{"formula": "tetragonal CuAg12Au3", "sg": "No. 123", "xc": "r²SCAN", "conventional cell volume [Å³]": 271.5, "number of formula units Z": 1}
{"formula": "orthorhombic Sb3Te", "sg": "No. 25", "xc": "r2SCAN+rVV10", "conventional cell volume [Å³]": 121.4, "number of formula units Z": 1, "volume per atom [Å³]": 30.35}
{"formula": "rhombohedral SrTiF6", "sg": "No. 166", "xc": "LDA", "conventional cell volume (hexagonal axes, 24 atoms) [Å³]": 285.9}
{"formula": "tetragonal AuPb3", "sg": "No. 121", "xc": "r2SCAN+rVV10", "conventional cell volume [Å³]": 859.2, "number of formula units Z": 8}
{"formula": "rhombohedral Sc2Co3Al", "sg": "No. 166", "xc": "MS-B86bl", "conventional cell volume (hexagonal axes, 18 atoms) [Å³]": 254.3}
{"formula": "triclinic Co2PdPtNi5", "sg": "No. 1", "xc": "PET-OMat-S (machine-learned potential)", "conventional cell volume (9 atoms) [Å³]": 107.3, "volume per atom [Å³]": 11.93}
{"formula": "ScTa5O14", "sg": "C2", "xc": "r²SCAN", "conventional cell volume [Å³]": 481.6, "number of formula units Z": 2, "volume per atom [Å³]": 12.04}
{"formula": "monoclinic Ni2PtAuBi6", "sg": "No. 6", "xc": "LDA", "conventional cell volume [Å³]": 230.7, "number of atoms in the cell": 10, "volume per atom [Å³]": 23.07}
{"formula": "hexagonal Sc3IrGa2Al3", "sg": "No. 189", "xc": "r²SCAN", "conventional cell volume [Å³]": 158.0, "number of atoms in the cell": 9}
{"formula": "Ti2RhPtZn2", "sg": "P-6m2", "xc": "PBEsol", "conventional cell volume [Å³]": 85.78, "number of atoms in the cell": 6, "volume per atom [Å³]": 14.30}
{"formula": "trigonal LiMg2Ni3H9", "sg": "No. 164", "xc": "PBEsol", "conventional cell volume [Å³]": 105.7, "number of atoms in the cell": 15, "volume per atom [Å³]": 7.048}
{"formula": "tetragonal K2Li2SeTe", "sg": "No. 99", "xc": "HSE06", "conventional cell volume (6 atoms) [Å³]": 163.1, "volume per atom [Å³]": 27.19}
{"formula": "monoclinic MoB", "sg": "No. 11", "xc": "PBEsol", "conventional cell volume [Å³]": 40.73, "number of formula units Z": 2, "volume per atom [Å³]": 10.18}
{"formula": "monoclinic Ca2CoNbO6", "sg": "No. 14", "xc": "r2SCAN+U", "conventional cell volume [Å³]": 220.4, "number of atoms in the cell": 20}
{"formula": "K3NbSe4", "sg": "Cmc21", "xc": "PBE", "conventional cell volume (Z = 4) [Å³]": 1092, "volume per atom [Å³]": 34.11}
{"formula": "orthorhombic ScZr2P", "sg": "No. 63", "xc": "PET-MAD-S 1.6 (machine-learned potential)", "conventional cell volume [Å³]": 321.0, "number of formula units Z": 4, "volume per atom [Å³]": 20.06}